Q: What does DFT-HSE06 give for monoclinic Hf₃FeCo₂Pt₆ (space group C2/m) (remark: doubtful)?
A: The ΔE_mix vs. P4/mmm HfCoPt₂ and P4/mmm HfFePt₂ is 3.206 meV atom⁻¹.